Task: estimate the r2SCAN+rVV10 result for Rb<sub>3</sub>Sc<sub>3</sub>ZrSe<sub>8</sub> [R-3m].
Answer: quadrupole coupling size (Sc) 1.80 MHz, highest NQR line (Sc) 0.350 MHz, field gradient Vzz (Zr) 0.30 ×10²¹ V/m², field gradient's asymmetry (Zr) 0.00, quadrupole coupling size (Zr) 1.26 MHz and highest NQR line (Zr) 0.377 MHz

Q: What does r²SCAN give for Ca<sub>2</sub>Pt<sub>2</sub>Si [C2/c]?
A: The unscreened plasma energy of free electrons is 3.77 eV, the least unscreened plasma energy over polarisations is 2.05 eV, the lowest plasmon is 13.05 eV, the sunlight absorbed by an opaque piece is 48 % and the width of hyperbolic range is 0.00 eV.

Q: What does TASK give for SiC2N4 [Pn-3m]?
A: The median energy of the optical transitions is 7.639 eV.

Task: estimate the rMS-RPBEl result for Ru<sub>3</sub>Ag<sub>2</sub>Co<sub>7</sub> [P3m1].
Answer: density of states within about 0.4 eV of the Fermi level 0.885 states/eV per atom, spin polarisation near the Fermi level -32.99 % and largest spin moment on one atom 1.860 μB

Q: What does r²SCAN give for Sc<sub>3</sub>Pd<sub>2</sub>Al<sub>7</sub> [R-3m]?
A: The interband ε2 (0.5 eV) is 65, the interband ε2 (0.75 eV) is 33, the interband ε2 (1 eV) is 21, the interband ε2 (1.25 eV) is 18, the interband ε2 (1.5 eV) is 18 and the interband ε2 (2 eV) is 20.

Task: estimate the GGA-PBEsol result for AgBSe<sub>2</sub> [Cc] (at 8 GPa).
Answer: volume 17 Å³ per atom

Task: estimate the r2SCAN+U result for MgCrP<sub>2</sub>O<sub>7</sub> [C2].
Answer: bulk modulus 121 GPa

Task: estimate the r2SCAN+rVV10 result for P-4m2 AlGaAs2(112) [zincblende (110)] on F-43m CdTe(110).
Answer: work of separation 0.44 J/m², shortest distance across 2.54 Å and interface dipole 0.21 eV